Q: What does PET-MAD-S 1.6+D3(BJ) (machine-learned potential) give for W2MoSi4Ge2 in C2, No. 5?
A: The volume of the unit cell is 244.4 Å³, the number of formula units Z is 2 and the volume per atom is 13.58 Å³.

Task: estimate the r²SCAN result for Mg5La6Ag in Cmmm, No. 65.
Answer: volume of the unit cell 739.8 Å³, number of formula units Z 2 and volume per atom 30.83 Å³

Task: estimate the r²SCAN result for CaZnSi in P-6m2, No. 187.
Answer: volume of the unit cell 64.17 Å³, number of atoms in the cell 3 and volume per atom 21.39 Å³

Q: What does r²SCAN give for MgGa3GeP5 in I-42d, No. 122?
A: The volume of the unit cell is 1675 Å³ and the number of formula units Z is 8.

Task: estimate the r²SCAN result for Hf6AuSn in Pm-3, No. 200.
Answer: volume of the unit cell 166.3 Å³ and number of atoms in the cell 8

Q: What does GGA-PBEsol give for Sr3Zr2RuO9 in P-3m1, No. 164?
A: The volume of the unit cell is 199.1 Å³ and the number of formula units Z is 1.

Q: What does PET-OMAD-S (machine-learned potential) give for Y3C in R-3c, No. 167?
A: The volume of the unit cell (hexagonal axes, Z = 6) is 574.9 Å³.

Task: estimate the r²SCAN result for RuPt6Ag3 in P3m1.
Answer: volume of the unit cell (10 atoms) 156.0 Å³

Q: What does r²SCAN give for Sc5HfRh6 in Cmmm, No. 65?
A: The volume of the unit cell is 400.8 Å³ and the number of atoms in the cell is 24.

Task: estimate the r²SCAN result for SrNi4Sn2 in I4/mcm, No. 140.
Answer: volume of the unit cell 474.3 Å³ and number of atoms in the cell 28

Task: estimate the LDA result for SnTe3 in P4/mmm.
Answer: volume of the unit cell (Z = 1) 121.1 Å³ and volume per atom 30.28 Å³

Q: What does r²SCAN give for NaPdP in P4/mmm, No. 123?
A: The volume of the unit cell (Z = 2) is 115.6 Å³ and the volume per atom is 19.26 Å³.

Task: estimate the GGA-PBEsol result for FeNiP2Br2 in Pm, No. 6.
Answer: volume of the unit cell 100.1 Å³, number of formula units Z 1 and volume per atom 16.68 Å³

Task: estimate the GGA-PBEsol result for Mg2Sc4SnSi3 in Amm2, No. 38.
Answer: volume of the unit cell 384.8 Å³ and number of formula units Z 2

Task: estimate the r²SCAN result for Mg2ScSbO6 in R3, No. 146.
Answer: volume of the unit cell (hexagonal axes) 331.5 Å³ and number of formula units Z 3

Q: What does GGA-PBEsol give for HfZr2VO8 in Amm2, No. 38?
A: The volume of the unit cell (Z = 2) is 253.7 Å³.

Task: estimate the LDA result for Hf2S3Te in P3m1, No. 156.
Answer: volume of the unit cell 136.8 Å³, number of formula units Z 1 and volume per atom 22.80 Å³

Task: estimate the LDA result for RbLi2SbBr6 in R-3, No. 148.
Answer: volume of the unit cell (hexagonal axes) 940.5 Å³, number of formula units Z 3 and volume per atom 31.35 Å³

Q: What does SevenNet-l3i5 (machine-learned potential) give for LaBiSc2O6 in I-42m, No. 121?
A: The volume of the unit cell (Z = 2) is 268.3 Å³.

Q: What does GGA-PBEsol give for 211 MAX phase Zr2AlC?
A: The volume of the unit cell is 135.9 Å³ and the number of formula units Z is 2.

Q: What does rev-vdW-DF2 give for ilmenite-type ZnGeO3 in R-3?
A: The volume of the unit cell (hexagonal axes, 30 atoms) is 303.0 Å³.

Q: What does r²SCAN give for NbZnAl2 in P4/mmm, No. 123?
A: The volume of the unit cell is 61.24 Å³, the number of formula units Z is 1 and the volume per atom is 15.31 Å³.

Task: estimate the EAM (force field) result for PdPb2 in I4/mcm, No. 140 (remark: doubtful: it relaxed to a cell whose proportions differ from the given one's by over 8%).
Answer: volume of the unit cell 301.3 Å³ and number of formula units Z 4

Task: estimate the HSE result for CoNiSi in Pnma, No. 62.
Answer: volume of the unit cell 124.4 Å³ and number of formula units Z 4

Q: What does HSE give for TlSrPb2SnV3O12 in P-1?
A: The volume of the unit cell (40 atoms) is 703.2 Å³.

Task: estimate the GGA-PBE result for Ir2ZrAl in P63/mmc.
Answer: volume of the unit cell 135.6 Å³ and number of atoms in the cell 8

Task: estimate the OFR2 result for AgNiP in P4/nmm, No. 129.
Answer: volume of the unit cell 84.50 Å³, number of atoms in the cell 6 and volume per atom 14.08 Å³

Task: estimate the SevenNet-l3i5 (machine-learned potential) result for KInI3 in R-3, No. 148.
Answer: volume of the unit cell (hexagonal axes, 30 atoms) 1438 Å³ and volume per atom 47.92 Å³

Q: What does EAM (force field) give for Ta3Al in Cmcm, No. 63 (remark: doubtful: it relaxed to a cell whose proportions differ from the given one's by over 8%)?
A: The volume of the unit cell (16 atoms) is 292.3 Å³ and the volume per atom is 18.27 Å³.

Q: What does LDA give for SrAg2Se2 in I4/mmm?
A: The volume of the unit cell (Z = 2) is 217.1 Å³.

Q: What does GGA-PBE give for Ta3Hf5Si8 in Pmm2, No. 25?
A: The volume of the unit cell (Z = 1) is 274.9 Å³ and the volume per atom is 17.18 Å³.

Task: estimate the GGA-PBEsol result for Rb3KZn2Pb2 in Pm, No. 6.
Answer: volume of the unit cell (8 atoms) 304.9 Å³